Computed values

According to r²SCAN, LaNi3Cu2 in P6/mmm has a unit-cell volume of 86.70 Å³, a number of atoms in the cell of 6 and a volume per atom of 14.45 Å³. At the r2SCAN+D4 level, Sc₃RhS₆ in C2/c, no. 15 shows a unit-cell volume (40 atoms) of 796.0 Å³ and a volume per atom of 19.90 Å³. At the PET-OMAD-S (machine-learned potential) level, alpha-CsSnI3 in Pm-3m shows a unit-cell volume of 229.1 Å³ and a number of formula units Z of 1. At the r²SCAN level, vacancy-ordered double perovskite Cs₂SnBr₆ shows a unit-cell volume (Z = 4) of 1323 Å³. According to PBEsol, InAlAsSb in R3m, no. 160 has a unit-cell volume (hexagonal axes) of 342.5 Å³, a number of formula units Z of 3 and a volume per atom of 28.54 Å³. According to PBEsol, MgB₂SnO₆ in R-3, no. 148 has a unit-cell volume (hexagonal axes, Z = 3) of 288.6 Å³ and a volume per atom of 9.619 Å³. According to r²SCAN, Y₈FeSb₃Te₃Se in R-3m, no. 166 has a unit-cell volume (hexagonal axes, 48 atoms) of 1373 Å³ and a volume per atom of 28.60 Å³. At the r²SCAN level, LiCo₄Si₈ in Pm-3m, no. 221 shows a unit-cell volume (13 atoms) of 155.0 Å³.